Sc2Te3 (space group Fddd), interstitial Te, in the growth that favours it most by r2SCAN+rVV10 with HSE06 band edges (remark: further charges may be stable) -> formation energy with Fermi level at valence band top (charge 0) 1.89 eV, formation energy with Fermi level at valence band top (charge -2) 3.88 eV
beta-AlGaO3, O(i), growth conditions giving the lowest defect formation energy by r2SCAN with HSE06 band edges -> formation energy with Fermi level at valence band top (charge +2) 2.44 eV, formation energy with Fermi level at valence band top (charge +1) 2.19 eV, formation energy with Fermi level at valence band top (charge 0) 3.45 eV, formation energy with Fermi level at valence band top (charge -1) 6.99 eV, formation energy with Fermi level at valence band top (charge -2) 10.06 eV
Mg6ZrO8 (space group Fm-3m), Cl on O's site, site 24e at 0.24 0 0, in the growth that favours it most by r2SCAN with HSE06 band edges (remark: further charges may be stable; The perfect crystal gains by a distortion that a defect or a carrier set off in another calculation, so it is probably unstable at 0 K, and these numbers are for the undistorted form) -> formation energy with Fermi level at valence band top (charge +1) -2.83 eV, formation energy with Fermi level at valence band top (charge 0) 1.71 eV
Mg3TeSe2 (space group Cc), Mg vacancy, site 4a at 0.03 0.41 0.02, in the growth that favours it most by r2SCAN+rVV10 with HSE06 band edges -> formation energy with Fermi level at valence band top (charge -2) 5.54 eV
O2RbY (space group R-3m, No. 166), Rb(Y), growth conditions giving the lowest defect formation energy by r2SCAN with HSE06 band edges (remark: further charges may be stable) -> formation energy with Fermi level at valence band top (charge -1) 4.05 eV, formation energy with Fermi level at valence band top (charge -2) 5.76 eV
BaMg2Sb2 (space group P-3m1, No. 164), La(Ba), growth conditions giving the lowest defect formation energy by r2SCAN+rVV10 with HSE06 band edges -> formation energy with Fermi level at valence band top (charge +1) -1.02 eV, formation energy with Fermi level at valence band top (charge 0) 0.32 eV
BiGeTe3 (space group P-31m), As on Te's site, in the growth that favours it most by r2SCAN+rVV10 with HSE06 band edges -> formation energy with Fermi level at valence band top (charge 0) 0.81 eV, formation energy with Fermi level at valence band top (charge -1) 0.82 eV
HgMgP4Sn2 (space group I-4, No. 82), V(Mg), growth conditions giving the lowest defect formation energy by r2SCAN+rVV10 with HSE06 band edges (remark: further charges may be stable) -> formation energy with Fermi level at valence band top (charge +3) 1.50 eV, formation energy with Fermi level at valence band top (charge +2) 1.02 eV, formation energy with Fermi level at valence band top (charge +1) 1.51 eV, formation energy with Fermi level at valence band top (charge 0) 2.21 eV, formation energy with Fermi level at valence band top (charge -2) 3.56 eV
CsTmZnSe3 (space group Cmcm), Tm vacancy, in the growth that favours it most by r2SCAN+rVV10 with HSE06 band edges (remark: further charges may be stable) -> formation energy with Fermi level at valence band top (charge -3) 5.71 eV
ordered Sc0.125Al0.875N (space group Cm, No. 8), V(N), 2a site (0.76, 0, 0.65), most favorable growth conditions for the defect by r2SCAN with HSE06 band edges (remark: further charges may be stable) -> formation energy with Fermi level at valence band top (charge -3) 17.35 eV
scheelite-type yttrium tantalate, H(i), growth conditions giving the lowest defect formation energy by r2SCAN with HSE06 band edges -> formation energy with Fermi level at valence band top (charge +1) -1.75 eV, formation energy with Fermi level at valence band top (charge -1) 6.30 eV
calcite-type InBO3 (space group R-3c), O vacancy, in the growth that favours it most by r2SCAN with HSE06 band edges -> formation energy with Fermi level at valence band top (charge +2) -3.12 eV, formation energy with Fermi level at valence band top (charge +1) -0.18 eV, formation energy with Fermi level at valence band top (charge 0) 2.41 eV, formation energy with Fermi level at valence band top (charge -1) 7.36 eV, formation energy with Fermi level at valence band top (charge -2) 12.63 eV
ordered MgTe0.25Se0.75 (space group R3m, No. 160), N(Se), 3a site (0, 0, 0.06), most favorable growth conditions for the defect by r2SCAN+rVV10 with HSE06 band edges -> formation energy with Fermi level at valence band top (charge 0) 2.20 eV, formation energy with Fermi level at valence band top (charge -1) 2.34 eV
ordered Mg0.25Cd0.75Se (space group P-43m, No. 215), Se(Cd), growth conditions giving the lowest defect formation energy by r2SCAN+rVV10 with HSE06 band edges -> formation energy with Fermi level at valence band top (charge +2) 0.79 eV, formation energy with Fermi level at valence band top (charge +1) 1.06 eV, formation energy with Fermi level at valence band top (charge 0) 1.71 eV, formation energy with Fermi level at valence band top (charge -1) 3.47 eV, formation energy with Fermi level at valence band top (charge -2) 5.33 eV
Li2MgSi (space group P-43m, No. 215), Si(i), growth conditions giving the lowest defect formation energy by r2SCAN with HSE06 band edges (remark: further charges may be stable) -> formation energy with Fermi level at valence band top (charge +2) 3.15 eV, formation energy with Fermi level at valence band top (charge +1) 2.96 eV, formation energy with Fermi level at valence band top (charge 0) 3.08 eV
orthorhombic SiP2 (space group Pbam), S on P's site, site 4h at 0.04 0.88 0.5, in the growth that favours it most by r2SCAN+rVV10 with HSE06 band edges -> formation energy with Fermi level at valence band top (charge +1) -0.04 eV, formation energy with Fermi level at valence band top (charge 0) 1.79 eV
Bi2O13P4 (space group C2/c, No. 15), H(i), growth conditions giving the lowest defect formation energy by r2SCAN with HSE06 band edges -> formation energy with Fermi level at valence band top (charge +1) -2.05 eV, formation energy with Fermi level at valence band top (charge 0) 2.45 eV, formation energy with Fermi level at valence band top (charge -1) 5.96 eV
BaLa2O5Pd (space group P4/mbm, No. 127), Mg(La), growth conditions giving the lowest defect formation energy by r2SCAN with HSE06 band edges (remark: further charges may be stable) -> formation energy with Fermi level at valence band top (charge 0) 2.32 eV, formation energy with Fermi level at valence band top (charge -1) 2.99 eV
InMg2N4Sb (space group Pmn2_1, No. 31), Li(Mg), in equilibrium with the host's decomposition products by r2SCAN with HSE06 band edges (remark: further charges may be stable) -> formation energy with Fermi level at valence band top (charge +1) 2.36 eV, formation energy with Fermi level at valence band top (charge 0) 2.39 eV, formation energy with Fermi level at valence band top (charge -1) 3.26 eV
X1 phase YSO, Al(Si), growth conditions giving the lowest defect formation energy by r2SCAN with HSE06 band edges (remark: further charges may be stable) -> formation energy with Fermi level at valence band top (charge 0) 1.89 eV, formation energy with Fermi level at valence band top (charge -1) 3.15 eV
hexagonal GaInO3 (space group P6_3/mmc, No. 194), V(In), growth conditions giving the lowest defect formation energy by r2SCAN with HSE06 band edges -> formation energy with Fermi level at valence band top (charge +2) 3.88 eV, formation energy with Fermi level at valence band top (charge +1) 4.88 eV, formation energy with Fermi level at valence band top (charge -2) 9.57 eV, formation energy with Fermi level at valence band top (charge -3) 11.63 eV
AgPSr (space group P6_3/mmc, No. 194), V(Ag), growth conditions giving the lowest defect formation energy by r2SCAN with HSE06 band edges -> formation energy with Fermi level at valence band top (charge 0) 0.18 eV, formation energy with Fermi level at valence band top (charge -1) 0.19 eV
parawollastonite (calcium metasilicate), Li(Ca), 4e site at (0.03, 0.12, 0.25), most favorable growth conditions for the defect by r2SCAN with HSE06 band edges (remark: further charges may be stable) -> formation energy with Fermi level at valence band top (charge 0) 1.80 eV, formation energy with Fermi level at valence band top (charge -1) 3.77 eV
InS (space group R3m), N on S's site, site 3a at 0 0 0.29, in the growth that favours it most by r2SCAN+rVV10 with HSE06 band edges -> formation energy with Fermi level at valence band top (charge +1) 2.93 eV, formation energy with Fermi level at valence band top (charge 0) 2.44 eV, formation energy with Fermi level at valence band top (charge -1) 3.14 eV